Calculated properties

formula; symmetry; theory; remark; result
trigonal K₉Te₃HF₂; P3̄m1; PET-MAD-S 1.6 (machine-learned potential); -; "unit cell volume 436.2 Å³; number of atoms in the cell 15; volume per atom 29.08 Å³"
rhombohedral GaAlSb₂; R3m; DFT (PBEsol); -; "cell volume (hexagonal axes) 351.7 Å³; number of formula units Z 3"
tetragonal Al₃PAs₂; I4̄m2; DFT (PBEsol); -; "volume of the conventional unit cell 264.0 Å³; number of formula units Z 2; volume per atom 22.00 Å³"
monoclinic Fr₂Rb₂Cu₃AgTe₄; Cm; PET-MAD-S 1.6 (machine-learned potential); -; "volume of the unit cell 813.0 Å³; number of atoms in the cell 24"
rhombohedral HgAl₄As₄Se; R3m; SCAN+rVV10; -; "volume of the unit cell (hexagonal axes) 710.0 Å³; number of atoms in the cell 30"
cubic MgO; Pm3̄n; DFT (PBEsol); -; "unit cell volume 174.4 Å³; number of atoms in the cell 12"
L12 Pt₃Ag; Pm3̄m; DFT-LDA; -; "unit-cell volume 60.11 Å³; number of formula units Z 1"
tetragonal YIrSi₃; I4mm; r2SCAN meta-GGA; -; "unit cell volume 170.4 Å³; number of formula units Z 2; volume per atom 17.04 Å³"
hexagonal YMgTl; P6̄2m; r2SCAN meta-GGA; -; "unit cell volume 227.9 Å³; number of atoms in the cell 9"
cubic BaSrAlRuO₆; F4̄3m; HSE06 hybrid DFT; -; "unit cell volume 469.6 Å³; number of atoms in the cell 40"
monoclinic La₂PdPtSi₂; Pc; r2SCAN meta-GGA; -; "unit cell volume 267.8 Å³; number of atoms in the cell 12"
monoclinic Pb₂Sn₃HgSe₆; Cm; SevenNet-l3i5 (machine-learned potential); -; "unit cell volume 676.2 Å³; number of atoms in the cell 24"
RuPb2; I4/mcm; HSE06 hybrid DFT; -; conventional cell volume (Z = 4) 256.5 Å³
triclinic Mg₄ZnS₄Se; P1; HSE06 hybrid DFT; -; "unit cell volume 227.3 Å³; number of atoms in the cell 10"
monoclinic BaSb₃; P2₁/c; SevenNet-0 (machine-learned potential); -; "cell volume V 565.5 Å³; number of atoms in the cell 16"
orthorhombic YBi₃O₄Se₂; Amm2; r²SCAN+rVV10; -; "unit cell volume 360.9 Å³; number of atoms in the cell 20"
triclinic Ca₅MgWO₆F₆; P1; r2SCAN meta-GGA; -; unit cell volume (19 atoms) 250.0 Å³
monoclinic MnGaSe₂Br; P2/m; DFT-LDA; not the ground state; "unit cell volume 112.6 Å³; number of atoms in the cell 5"
orthorhombic PH₂Cl; Cmc2₁; r²SCAN+D4; -; unit cell volume (16 atoms) 282.1 Å³
orthorhombic Rb₂SrSnIBr₅; Pmmm; PET-MAD-S 1.6+D3(BJ) (machine-learned potential); -; "volume of the unit cell 414.7 Å³; number of formula units Z 1; volume per atom 41.47 Å³"
monoclinic MgMnTe₂; Cm; MACE-MPA-0 (machine-learned potential); -; volume of the conventional unit cell (8 atoms) 270.9 Å³
cubic CsLiSO₄; F4̄3m; DFT (PBEsol); -; "unit cell volume (Z = 4) 474.6 Å³; volume per atom 16.95 Å³"
monoclinic Ca₂MgAl₃Si₃P; Pm; r2SCAN meta-GGA; -; unit cell volume (10 atoms) 212.8 Å³
hexagonal Na₂PtH₆; P6₃mc; r2SCAN meta-GGA; -; "unit cell volume 192.1 Å³; number of formula units Z 2"
trigonal B₃GaP₄; P3m1; HSE06 hybrid DFT; -; "unit cell volume 108.2 Å³; number of formula units Z 1"
trigonal TaNbC; P3m1; r2SCAN meta-GGA; -; "volume of the unit cell 41.88 Å³; number of formula units Z 1"
rhombohedral ordered Ga₀.₅Al₀.₅P; R3m; DFT (PBEsol); -; volume of the conventional unit cell (hexagonal axes, 24 atoms) 486.9 Å³
GdNi; Cmcm; revPBE; -; "cell volume 170.0 Å³; number of atoms in the cell 8"
Fe6Ga2N; P4/mmm; r2SCAN meta-GGA; doubtful; "unit cell volume (Z = 1) 105.1 Å³; volume per atom 11.68 Å³"
monoclinic Mg₂LaNbO₆; C2/m; r2SCAN meta-GGA; -; "volume of the unit cell (Z = 2) 268.3 Å³; volume per atom 13.42 Å³"
Cs2GeO2; P-1; r²SCAN+rVV10; -; unit cell volume (Z = 4) 504.6 Å³
1T-NbTe2; P-3m1; r²SCAN+rVV10; -; "conventional cell volume (Z = 1) 81.99 Å³; volume per atom 27.33 Å³"